First-principles data

| formula | space group | functional | density of states at the Fermi energy [per eV per atom] |
|---|---|---|---|
| cubic AuTiZn₂ | F4̄3m, No. 216 | r2SCAN meta-GGA | 0.47 |
| orthorhombic Ge₂V | Fddd, No. 70 | r2SCAN meta-GGA | 0.44 |
| eta-CCo₆Mo₆ | - | r2SCAN meta-GGA | 0.70 |
| tetragonal GePtZn | P4/nmm, No. 129 | r2SCAN meta-GGA | 0.28 |
| BiScNbO6 | P42nm | r2SCAN meta-GGA | 0.18 |
| rhombohedral Co₂CrNi | R3̄m, No. 166 | r2SCAN meta-GGA | 0.85 |
| trigonal BaPtSr | P3m1, No. 156 | r²SCAN+rVV10 | 0.38 |
| orthorhombic Pd₅V₃ | Cmmm, No. 65 | r2SCAN meta-GGA | 0.99 |
| Cu5Al2Si | Pbam | r2SCAN meta-GGA | 0.28 |
| monoclinic BiSe₅Y₆ | C2/m, No. 12 | r²SCAN+rVV10 | 0.42 |
| tetragonal ordered Mg₀.₅Zn₀.₅Ag | P4/mmm, No. 123 | r2SCAN meta-GGA | 0.26 |
| monoclinic La₃Ni₂ | C2/m, No. 12 | r2SCAN meta-GGA | 0.79 |
| tetragonal Al₄AuPt₃Y₂ | P4̄m2, No. 115 | r2SCAN meta-GGA | 0.55 |
| hexagonal CaCuSb | P6₃/mmc, No. 194 | r2SCAN meta-GGA | 0.025 |
| hexagonal HfZr₅ | P6/mmm, No. 191 | r2SCAN meta-GGA | 0.76 |
| La2Pd6Si | R-3m | r2SCAN meta-GGA | 0.39 |
| Zr4GaC2P | P-6m2 | r2SCAN meta-GGA | 0.34 |
| Hf4Co4Si7 | I4/mmm | r2SCAN meta-GGA | 0.34 |
| hexagonal HPbY | P6̄m2, No. 187 | r2SCAN meta-GGA | 0.22 |
| Mg2HfTaN4 | P2/m | r2SCAN meta-GGA | 0.20 |
| hexagonal Ge₃Nb₅ | - | r2SCAN meta-GGA | 0.54 |
| rhombohedral Ba₂CuPd₃ | R3̄m, No. 166 | r2SCAN meta-GGA | 0.50 |
| tetragonal Ag₁₂GaSn₃ | P4/mmm, No. 123 | r2SCAN meta-GGA | 0.29 |
| triclinic CoNiZr₂ | P1̄, No. 2 | r2SCAN meta-GGA | 0.70 |
| orthorhombic Au₆Pd₅Zn | Cmmm, No. 65 | r2SCAN meta-GGA | 0.37 |
| orthorhombic Ca₂Ge₄Pt₃ | Cmce, No. 64 | r2SCAN meta-GGA | 0.39 |
| Zr2PtGa8 | P4/mmm | r2SCAN meta-GGA | 0.30 |
| monoclinic HfLi₃Mn₂Se₆ | C2/m, No. 12 | r2SCAN meta-GGA | 0.34 |
| monoclinic Ba₂Rh₂Zn₃ | C2/m, No. 12 | r2SCAN meta-GGA | 0.51 |
| Bi2SbTe3 | P-3m1 | r²SCAN+rVV10 | 0.019 |
| PtIrSe4 | P2/m | r²SCAN+rVV10 | 0.25 |
| tetragonal AgRu₃Sc₄ | P4/mmm, No. 123 | r2SCAN meta-GGA | 0.47 |